Computed values

r2SCAN with HSE06 band edges predicts that a Te-on-Bi antisite in Bi3(TeO6)(BO3) (P63, #173) (in the growth limit that most favours this defect) has a ΔHf (EF = E_VBM + Eg/2) of 0.68 eV. PET-OMAD-S (machine-learned potential) predicts that In3GaAsPSb2 (Cm, #8) (-0.5% equibiaxial strain in (001)) has a softest optical mode frequency at q = 0 (negative if unstable) of 34.70 cm^-1.